Simulation summary

scandium chromium silicide (Sc$_2$CrSi$_2$) (space group C2/m) | r2SCAN | elastic stiffness C11 149 GPa | elastic stiffness C12 70.9 GPa | elastic stiffness C13 62.4 GPa | elastic stiffness C22 172 GPa | elastic stiffness C23 60.8 GPa | elastic stiffness C33 203 GPa
Rh-Cu-Zn compound RhCu$_4$Zn (space group C2/m) | r2SCAN | elastic stiffness C11 252 GPa | elastic stiffness C12 145 GPa | elastic stiffness C13 112 GPa | elastic stiffness C22 217 GPa | elastic stiffness C23 144 GPa | elastic stiffness C33 265 GPa
ZnInGeAs$_3$ (space group Cm) | r2SCAN+rVV10 | elastic stiffness C11 129 GPa | elastic stiffness C12 30.8 GPa | elastic stiffness C13 40.5 GPa | elastic stiffness C22 121 GPa | elastic stiffness C23 45.9 GPa | elastic stiffness C33 116 GPa
tricopper silicide (space group Pmmn) | r2SCAN | elastic stiffness C44 67.3 GPa | elastic stiffness C55 59.7 GPa | elastic stiffness C66 70.8 GPa
Ti-Nb-Rh compound TiNb$_2$Rh$_9$ (space group P4/mmm) | r2SCAN | elastic stiffness C11 418 GPa | elastic stiffness C12 190 GPa | elastic stiffness C13 191 GPa | elastic stiffness C33 417 GPa | elastic stiffness C44 190 GPa | elastic stiffness C66 191 GPa
Ti6C3O2N (space group C2/m) | r2SCAN | elastic stiffness C11 481 GPa | elastic stiffness C12 139 GPa | elastic stiffness C13 136 GPa | elastic stiffness C22 484 GPa | elastic stiffness C23 143 GPa | elastic stiffness C33 474 GPa
tantalum vanadium molybdenum selenide (Ta$_3$VMoSe$_{10}$) (space group R3m) | r2SCAN+rVV10 | elastic stiffness C11 163 GPa | elastic stiffness C12 48.3 GPa | elastic stiffness C13 11.6 GPa | elastic stiffness C33 44.4 GPa | elastic stiffness C44 12.4 GPa | elastic stiffness C14 -3.2 GPa
erbium vanadium oxide (Er$_2$V$_2$O$_7$) (space group Fd$\bar{3}$m) | r2SCAN+U | elastic stiffness C11 385 GPa | elastic stiffness C12 136 GPa | elastic stiffness C44 90.8 GPa